{"compound": "HfZrCr2N4", "space_group": "Pmm2", "method": "MACE-MPA-0 (machine-learned potential)", "unit cell volume (8 atoms) [Å³]": 79.98}
{"compound": "K₅CuO₄ (potassium copper oxide)", "space_group": "C2/m, #12", "method": "PBEsol", "conventional cell volume [Å³]": 378.1, "number of atoms in the cell": 20}
{"compound": "body-centered cubic Mo", "method": "r2SCAN", "volume of the conventional unit cell (2 atoms) [Å³]": 31.28}
{"compound": "c-BAs", "method": "PBEsol", "unit cell volume [Å³]": 109.1, "number of formula units Z": 4}
{"compound": "WTaN₂ (tungsten tantalum nitride)", "space_group": "P3m1, #156", "method": "r2SCAN+rVV10+SOC", "volume of the conventional unit cell [Å³]": 49.17, "number of atoms in the cell": 4}
{"compound": "LuCr₄Cu₃O₁₂ (lutetium chromium copper oxide)", "space_group": "Im3̄, #204", "method": "r2SCAN", "remark": "doubtful", "volume of the unit cell (40 atoms) [Å³]": 377.9}
{"compound": "intermetallic NbBi", "space_group": "P4/nmm, #129", "method": "PBE", "unit cell volume [Å³]": 101.1, "number of formula units Z": 2}
{"compound": "Ni2Co3RuSi4", "space_group": "P2/m", "method": "MACE-MPA-0 (machine-learned potential)", "unit cell volume (Z = 1) [Å³]": 122.6}
{"compound": "NiIrGe₂ (nickel iridium germanide)", "space_group": "P2₁/c, #14", "method": "r2SCAN", "unit cell volume (16 atoms) [Å³]": 231.7}
{"compound": "NbCo₂CdP₃ (niobium cobalt cadmium phosphide)", "space_group": "P2₁/m, #11", "method": "r2SCAN+rVV10", "cell volume [Å³]": 412.7, "number of formula units Z": 4}
{"compound": "NpOS", "space_group": "P4/nmm", "method": "MACE-MPA-0 (machine-learned potential)", "unit cell volume [Å³]": 95.99, "number of atoms in the cell": 6}
{"compound": "ordered Sn₀.₂Si₀.₈C", "space_group": "I4̄, #82", "method": "r2SCAN", "cell volume V (20 atoms) [Å³]": 225.5, "volume per atom [Å³]": 11.28}
{"compound": "MnFeC₂O₆", "space_group": "R3̄, #148", "method": "PBEsol", "cell volume V (hexagonal axes, 30 atoms) [Å³]": 290.2}
{"compound": "CuZr2", "space_group": "I4/mmm", "method": "RPBE", "volume of the conventional unit cell (6 atoms) [Å³]": 119.8}
{"compound": "Y4HfRh5", "space_group": "P4/mmm", "method": "PET-OMat-S (machine-learned potential)", "volume of the conventional unit cell (10 atoms) [Å³]": 196.4}
{"compound": "ordered Sc₀.₅Al₀.₅N", "space_group": "Pmmn, #59", "method": "MACE-MPA-0+D3(BJ) (machine-learned potential)", "cell volume (8 atoms) [Å³]": 78.41}
{"compound": "MnFe5Ga4", "space_group": "P4/mmm", "method": "PBEsol", "unit cell volume (10 atoms) [Å³]": 113.9}
{"compound": "Y₂Sb (yttrium antimonide)", "space_group": "P4/nmm, #129", "method": "HSE06", "unit cell volume (Z = 2) [Å³]": 168.9, "volume per atom [Å³]": 28.14}
{"compound": "Hf₃Cu₄Si₄ (hafnium copper silicide)", "space_group": "Immm, #71", "method": "r2SCAN", "cell volume [Å³]": 319.2, "number of atoms in the cell": 22}
{"compound": "Hf₂CoNi₃Si₄ (hafnium cobalt nickel silicide)", "space_group": "C222, #21", "method": "PBEsol", "unit cell volume [Å³]": 265.0, "number of atoms in the cell": 20}
{"compound": "PuPdB2", "space_group": "Pnma", "method": "PBE", "unit-cell volume [Å³]": 213.8, "number of formula units Z": 4}
{"compound": "ordered InAl₀.₅Ga₂.₅NAs₃", "space_group": "Cm, #8", "method": "PBE", "volume of the conventional unit cell (32 atoms) [Å³]": 686.1}
{"compound": "Zr₂Ge (zirconium germanide)", "space_group": "P6̄2m, #189", "method": "PBEsol", "unit cell volume [Å³]": 177.8, "number of formula units Z": 3}
{"compound": "Pt2Mo-type VNi2", "space_group": "Immm", "method": "WC", "unit cell volume (6 atoms) [Å³]": 66.09}